r2SCAN+rVV10 predicts that hexagonal LaInS2 (#194) has a slope of Eg versus pressure of -47.2 meV/GPa, a computed slope of Eg versus the natural logarithm of volume of 2.05 eV, a computed volume deformation potential of the minimum direct band gap of 5.87 eV and a modulus of hydrostatic compression of 43.4 GPa.
r2SCAN+rVV10 predicts that PdMo(NH3)4O4 (I41/amd) has a slope of Eg versus pressure of 34.4 meV/GPa, a computed slope of Eg versus the natural logarithm of volume of -1.10 eV, a computed volume deformation potential of the minimum direct band gap of -1.21 eV and a modulus of hydrostatic compression of 31.8 GPa.
r2SCAN+U+rVV10 predicts that hexagonal Rb3W2Cl9 (#194) has a slope of Eg versus pressure of -141 meV/GPa, a computed slope of Eg versus the natural logarithm of volume of 2.56 eV, a d(log moment)/d(log volume) of 0.23 and a modulus of hydrostatic compression of 18.2 GPa.
r²SCAN predicts that NaZnAsO4 (P63) has a slope of Eg versus pressure of 20.1 meV/GPa, a computed slope of Eg versus the natural logarithm of volume of -0.81 eV, a computed volume deformation potential of the minimum direct band gap of -0.81 eV and a modulus of hydrostatic compression of 40.3 GPa.
r2SCAN+rVV10 gives hydrodresserite (BaAl2(CO3)2(OH)4·3H2O) a slope of Eg versus pressure of 142 meV/GPa, a computed slope of Eg versus the natural logarithm of volume of -6.27 eV, a computed volume deformation potential of the minimum direct band gap of -6.27 eV and a modulus of hydrostatic compression of 44.2 GPa.
r²SCAN gives tetragonal SrHBr (#129) a slope of Eg versus pressure of -83.7 meV/GPa, a computed slope of Eg versus the natural logarithm of volume of 2.92 eV, a computed volume deformation potential of the minimum direct band gap of 2.92 eV and a modulus of hydrostatic compression of 34.9 GPa.
r²SCAN gives cubic Fr2KBiF6 (#225) a slope of Eg versus pressure of 14.4 meV/GPa, a computed slope of Eg versus the natural logarithm of volume of -0.47 eV, a computed volume deformation potential of the minimum direct band gap of -0.96 eV and a modulus of hydrostatic compression of 32.3 GPa.
r²SCAN predicts that trigonal Rb2PtF6 (#164) has a slope of Eg versus pressure of 3.0 meV/GPa, a computed slope of Eg versus the natural logarithm of volume of -0.09 eV, a computed volume deformation potential of the minimum direct band gap of -0.10 eV and a modulus of hydrostatic compression of 29.1 GPa.
r²SCAN predicts that monoclinic Y4Sc2C3S3 (#15) has a slope of Eg versus pressure of -22.3 meV/GPa, a computed slope of Eg versus the natural logarithm of volume of 2.56 eV, a computed volume deformation potential of the minimum direct band gap of 2.44 eV and a modulus of hydrostatic compression of 115 GPa.
r²SCAN predicts that monoclinic KEuPdO3 (#12) has a slope of Eg versus pressure of 1.3 meV/GPa, a computed slope of Eg versus the natural logarithm of volume of -0.09 eV, a computed volume deformation potential of the minimum direct band gap of -0.34 eV, a d(log moment)/d(log volume) of 0.10 and a modulus of hydrostatic compression of 70.5 GPa.
r²SCAN gives elpasolite Cs2KInF6 a slope of Eg versus pressure of 94.0 meV/GPa, a computed slope of Eg versus the natural logarithm of volume of -3.52 eV, a computed volume deformation potential of the minimum direct band gap of -4.95 eV and a modulus of hydrostatic compression of 37.4 GPa.
r²SCAN gives orthorhombic Na2Mg2FeH8 (#55) a slope of Eg versus pressure of 35.9 meV/GPa, a computed slope of Eg versus the natural logarithm of volume of -1.57 eV and a modulus of hydrostatic compression of 43.9 GPa.